Simulation summary

Calculations on Na2LiIrO4 (sodium lithium iridium oxide) (space group P2/m) (for T = 600 K) with r2SCAN yield a phononic part of the thermal conductivity of 3.4 W m-1 K-1, an isotope-pure lattice thermal conductivity (LTC) of 3.4 W m-1 K-1, a lattice thermal conductivity at a crystallite size of 100 nm of 3.0 W m-1 K-1, a lattice thermal diffusivity (D_lat) of 0.92 mm²/s, a heat capacity at constant volume (Cv) of 3.66 MJ/(m³ K) and an anharmonic linewidth/frequency (heat-capacity-weighted, %) of 7.4. Calculations on Sr2(CN2)Cl2 (space group C2/m) (for T = 300 K) with r2SCAN yield a κL,a of 4.7 W m-1 K-1, a LTC along the b-axis of 4.5 W m-1 K-1 and a κL along c of 3.6 W m-1 K-1. Calculations on Bi2GeSe4 (space group R3m) (for T = 300 K) with r2SCAN+rVV10 yield a phononic part of the thermal conductivity of 1.6 W m-1 K-1, an isotope-pure lattice thermal conductivity (LTC) of 1.7 W m-1 K-1, a lattice thermal conductivity at a crystallite size of 100 nm of 1.3 W m-1 K-1, a lattice thermal diffusivity (D_lat) of 1.1 mm²/s, a heat capacity at constant volume (Cv) of 1.48 MJ/(m³ K) and an anharmonic linewidth/frequency (heat-capacity-weighted, %) of 3.0. With r2SCAN+rVV10, we obtain for tin sesquisulfide (space group P21/m) (for T = 600 K) a phononic part of the thermal conductivity of 1.2 W m-1 K-1, an isotope-pure lattice thermal conductivity (LTC) of 1.2 W m-1 K-1, a lattice thermal conductivity at a crystallite size of 100 nm of 1.0 W m-1 K-1, a lattice thermal diffusivity (D_lat) of 0.72 mm²/s, a heat capacity at constant volume (Cv) of 1.68 MJ/(m³ K) and an anharmonic linewidth/frequency (heat-capacity-weighted, %) of 7.1. Calculations on BiAlSe (bismuth aluminum selenide) (space group P21/m) (for T = 300 K) with r2SCAN+rVV10 yield a phononic part of the thermal conductivity of 3.0 W m-1 K-1, an isotope-pure lattice thermal conductivity (LTC) of 3.1 W m-1 K-1, a lattice thermal conductivity at a crystallite size of 100 nm of 2.1 W m-1 K-1, a lattice thermal diffusivity (D_lat) of 2.4 mm²/s, a heat capacity at constant volume (Cv) of 1.29 MJ/(m³ K) and an anharmonic linewidth/frequency (heat-capacity-weighted, %) of 1.2. Calculations on lead selenate (space group P21/c) (for T = 300 K) with r2SCAN yield a κL,a of 1.0 W m-1 K-1, a LTC along the b-axis of 0.77 W m-1 K-1 and a κL along c of 0.87 W m-1 K-1. With r2SCAN+rVV10, we obtain for Ba2SrCaS4 (barium strontium calcium sulfide) (space group P2/m) (for T = 600 K) a phononic part of the thermal conductivity of 2.3 W m-1 K-1, an isotope-pure lattice thermal conductivity (LTC) of 2.3 W m-1 K-1, a lattice thermal conductivity at a crystallite size of 100 nm of 1.5 W m-1 K-1, a lattice thermal diffusivity (D_lat) of 1.6 mm²/s, a heat capacity at constant volume (Cv) of 1.42 MJ/(m³ K) and an anharmonic linewidth/frequency (heat-capacity-weighted, %) of 4.6. Calculations on MnScAlS4 (manganese scandium aluminum sulfide) (space group Imma) (for T = 600 K) with r2SCAN yield a κL,a of 2.9 W m-1 K-1, a LTC along the b-axis of 3.3 W m-1 K-1 and a κL along c of 2.9 W m-1 K-1. With r2SCAN, we obtain for Ca2PF (space group Pmmn) (at 300 K) a phononic part of the thermal conductivity of 6.7 W m-1 K-1, an isotope-pure lattice thermal conductivity (LTC) of 6.8 W m-1 K-1, a lattice thermal conductivity at a crystallite size of 100 nm of 5.1 W m-1 K-1, a lattice thermal diffusivity (D_lat) of 3.8 mm²/s, a heat capacity at constant volume (Cv) of 1.78 MJ/(m³ K) and an anharmonic linewidth/frequency (heat-capacity-weighted, %) of 1.5. With r2SCAN, we obtain for alpha-magnesium orthogermanate (for T = 300 K) a phononic part of the thermal conductivity of 8.1 W m-1 K-1, an isotope-pure lattice thermal conductivity (LTC) of 8.3 W m-1 K-1, a lattice thermal conductivity at a crystallite size of 100 nm of 5.4 W m-1 K-1, a lattice thermal diffusivity (D_lat) of 2.9 mm²/s, a heat capacity at constant volume (Cv) of 2.76 MJ/(m³ K) and an anharmonic linewidth/frequency (heat-capacity-weighted, %) of 1.5. With r2SCAN+U, we obtain for Sr3LaMn2W2O12 (space group P1) (for T = 600 K) a κL,a of 1.7 W m-1 K-1, a LTC along the b-axis of 1.5 W m-1 K-1 and a κL along c of 1.8 W m-1 K-1. With r2SCAN+rVV10, we obtain for Ca3Te2Se (space group Immm) (for T = 300 K) a phononic part of the thermal conductivity of 7.0 W m-1 K-1, an isotope-pure lattice thermal conductivity (LTC) of 7.2 W m-1 K-1, a lattice thermal conductivity at a crystallite size of 100 nm of 3.9 W m-1 K-1, a lattice thermal diffusivity (D_lat) of 5.3 mm²/s, a heat capacity at constant volume (Cv) of 1.33 MJ/(m³ K) and an anharmonic linewidth/frequency (heat-capacity-weighted, %) of 1.8. Calculations on CaNi2O4 (space group P2/c) (at 600 K) with r2SCAN+U yield a phononic part of the thermal conductivity of 4.0 W m-1 K-1, an isotope-pure lattice thermal conductivity (LTC) of 4.0 W m-1 K-1, a lattice thermal conductivity at a crystallite size of 100 nm of 3.4 W m-1 K-1, a lattice thermal diffusivity (D_lat) of 1.2 mm²/s, a heat capacity at constant volume (Cv) of 3.44 MJ/(m³ K) and an anharmonic linewidth/frequency (heat-capacity-weighted, %) of 4.3. Calculations on Sr2Fe2OSe2F2 (space group I4/mmm) (at 300 K) with r2SCAN yield a phononic part of the thermal conductivity of 3.8 W m-1 K-1, an isotope-pure lattice thermal conductivity (LTC) of 3.8 W m-1 K-1, a lattice thermal conductivity at a crystallite size of 100 nm of 3.1 W m-1 K-1, a lattice thermal diffusivity (D_lat) of 1.7 mm²/s, a heat capacity at constant volume (Cv) of 2.22 MJ/(m³ K) and an anharmonic linewidth/frequency (heat-capacity-weighted, %) of 2.3. With r2SCAN, we obtain for InAl(BO3)2 (space group R-3) (for T = 600 K) a κL,a of 9.4 W m-1 K-1, a LTC along the b-axis of 9.4 W m-1 K-1 and a κL along c of 7.5 W m-1 K-1. With r2SCAN, we obtain for Sc6MoO12 (scandium molybdenum oxide) (space group R-3) (for T = 600 K) a phononic part of the thermal conductivity of 3.0 W m-1 K-1, an isotope-pure lattice thermal conductivity (LTC) of 3.0 W m-1 K-1, a lattice thermal conductivity at a crystallite size of 100 nm of 2.7 W m-1 K-1, a lattice thermal diffusivity (D_lat) of 0.88 mm²/s, a heat capacity at constant volume (Cv) of 3.39 MJ/(m³ K) and an anharmonic linewidth/frequency (heat-capacity-weighted, %) of 7.6. Calculations on CsAsOF4 (space group P21/c) (at 300 K) with r2SCAN yield a κL,a of 0.47 W m-1 K-1, a LTC along the b-axis of 0.56 W m-1 K-1 and a κL along c of 0.53 W m-1 K-1. Calculations on MnIn2Se3S (space group P1) (for T = 600 K) with r2SCAN+rVV10 yield a phononic part of the thermal conductivity of 2.0 W m-1 K-1, an isotope-pure lattice thermal conductivity (LTC) of 2.0 W m-1 K-1, a lattice thermal conductivity at a crystallite size of 100 nm of 1.4 W m-1 K-1, a lattice thermal diffusivity (D_lat) of 1.3 mm²/s, a heat capacity at constant volume (Cv) of 1.52 MJ/(m³ K) and an anharmonic linewidth/frequency (heat-capacity-weighted, %) of 3.4. Calculations on Cu2Si2AsP3 (space group C2) (for T = 300 K) with r2SCAN (remark: metallic, and in good metals electrons carry most of the heat; the lattice part leaves out scattering by electrons, so may be too high) yield a κL,a of 12 W m-1 K-1, a LTC along the b-axis of 8.2 W m-1 K-1 and a κL along c of 12 W m-1 K-1. With r2SCAN, we obtain for ZnGa2Se3S (space group P1) (for T = 300 K) a phononic part of the thermal conductivity of 9.8 W m-1 K-1, an isotope-pure lattice thermal conductivity (LTC) of 10 W m-1 K-1, a lattice thermal conductivity at a crystallite size of 100 nm of 4.5 W m-1 K-1, a lattice thermal diffusivity (D_lat) of 6.0 mm²/s, a heat capacity at constant volume (Cv) of 1.65 MJ/(m³ K) and an anharmonic linewidth/frequency (heat-capacity-weighted, %) of 0.88. With r2SCAN, we obtain for CaLaNS (space group R3m) (at 600 K) a phononic part of the thermal conductivity of 2.5 W m-1 K-1, an isotope-pure lattice thermal conductivity (LTC) of 2.5 W m-1 K-1, a lattice thermal conductivity at a crystallite size of 100 nm of 2.0 W m-1 K-1, a lattice thermal diffusivity (D_lat) of 1.3 mm²/s, a heat capacity at constant volume (Cv) of 1.94 MJ/(m³ K) and an anharmonic linewidth/frequency (heat-capacity-weighted, %) of 5.1. With r2SCAN, we obtain for La3AlVS7 (lanthanum aluminum vanadium sulfide) (space group P63) (for T = 300 K) a κL,a of 1.8 W m-1 K-1, a LTC along the b-axis of 1.8 W m-1 K-1 and a κL along c of 3.1 W m-1 K-1. Calculations on Mn2P2S7 (space group C2) (for T = 300 K) with r2SCAN yield a phononic part of the thermal conductivity of 2.2 W m-1 K-1, an isotope-pure lattice thermal conductivity (LTC) of 2.2 W m-1 K-1, a lattice thermal conductivity at a crystallite size of 100 nm of 1.5 W m-1 K-1, a lattice thermal diffusivity (D_lat) of 1.4 mm²/s, a heat capacity at constant volume (Cv) of 1.56 MJ/(m³ K) and an anharmonic linewidth/frequency (heat-capacity-weighted, %) of 2.2. Calculations on Sc2Se2S (space group C2/m) (at 600 K) with r2SCAN yield a κL,a of 2.3 W m-1 K-1, a LTC along the b-axis of 2.3 W m-1 K-1 and a κL along c of 2.0 W m-1 K-1. With r2SCAN, we obtain for kiddcreekite (Cu6SnWS8) (for T = 300 K) a phononic part of the thermal conductivity of 6.9 W m-1 K-1, an isotope-pure lattice thermal conductivity (LTC) of 7.0 W m-1 K-1, a lattice thermal conductivity at a crystallite size of 100 nm of 2.9 W m-1 K-1, a lattice thermal diffusivity (D_lat) of 3.6 mm²/s, a heat capacity at constant volume (Cv) of 1.90 MJ/(m³ K) and an anharmonic linewidth/frequency (heat-capacity-weighted, %) of 2.4. With r2SCAN+rVV10, we obtain for CrNbSe4S (space group P21/m) (for T = 600 K) (remark: metallic, and in good metals electrons carry most of the heat; the lattice part leaves out scattering by electrons, so may be too high) a phononic part of the thermal conductivity of 2.8 W m-1 K-1, an isotope-pure lattice thermal conductivity (LTC) of 2.8 W m-1 K-1, a lattice thermal conductivity at a crystallite size of 100 nm of 2.2 W m-1 K-1, a lattice thermal diffusivity (D_lat) of 1.4 mm²/s, a heat capacity at constant volume (Cv) of 1.94 MJ/(m³ K) and an anharmonic linewidth/frequency (heat-capacity-weighted, %) of 1.9. With r2SCAN+rVV10, we obtain for Mg4TeSe2S (space group P-4m2) (at 600 K) a κL,a of 5.0 W m-1 K-1, a LTC along the b-axis of 5.0 W m-1 K-1 and a κL along c of 2.9 W m-1 K-1. With r2SCAN+U, we obtain for ferric titanate (space group C2/c) (for T = 300 K) a κL,a of 5.1 W m-1 K-1, a LTC along the b-axis of 4.9 W m-1 K-1 and a κL along c of 5.2 W m-1 K-1. Calculations on ordered Mg0.5Hg0.5S (space group Cm) (for T = 300 K) with r2SCAN yield a κL,a of 1.0 W m-1 K-1, a LTC along the b-axis of 2.4 W m-1 K-1 and a κL along c of 1.0 W m-1 K-1. With r2SCAN+U, we obtain for CrGeVO6 (space group P42nm) (for T = 600 K) a phononic part of the thermal conductivity of 5.2 W m-1 K-1, an isotope-pure lattice thermal conductivity (LTC) of 5.2 W m-1 K-1, a lattice thermal conductivity at a crystallite size of 100 nm of 4.4 W m-1 K-1, a lattice thermal diffusivity (D_lat) of 1.3 mm²/s, a heat capacity at constant volume (Cv) of 3.89 MJ/(m³ K) and an anharmonic linewidth/frequency (heat-capacity-weighted, %) of 4.6. Calculations on BaMg3TiN4 (barium magnesium titanium nitride) (space group Cm) (for T = 600 K) with r2SCAN yield a phononic part of the thermal conductivity of 4.1 W m-1 K-1, an isotope-pure lattice thermal conductivity (LTC) of 4.1 W m-1 K-1, a lattice thermal conductivity at a crystallite size of 100 nm of 3.2 W m-1 K-1, a lattice thermal diffusivity (D_lat) of 1.5 mm²/s, a heat capacity at constant volume (Cv) of 2.76 MJ/(m³ K) and an anharmonic linewidth/frequency (heat-capacity-weighted, %) of 2.6. Calculations on Sr3BiAlO6 (strontium bismuth aluminum oxide) (space group P21/c) (for T = 600 K) with r2SCAN yield a phononic part of the thermal conductivity of 2.0 W m-1 K-1, an isotope-pure lattice thermal conductivity (LTC) of 2.0 W m-1 K-1, a lattice thermal conductivity at a crystallite size of 100 nm of 1.7 W m-1 K-1, a lattice thermal diffusivity (D_lat) of 0.76 mm²/s, a heat capacity at constant volume (Cv) of 2.64 MJ/(m³ K) and an anharmonic linewidth/frequency (heat-capacity-weighted, %) of 5.6.